Simulation summary

Crystal  Space group  Theory  C_V at 50 K [J/(mol K)]  C_V at 100 K [J/(mol K)]  C_V at 200 K [J/(mol K)]  C_V at 298 K [J/(mol K)]  C_V at 600 K [J/(mol K)]  C_V at 1000 K [J/(mol K)]
cryolite-type Na3ScCl6  -  r2SCAN  87  168  222  236  246  248
rhombohedral La2MgMnO6  R-3  r2SCAN+U  32  80  155  194  233  243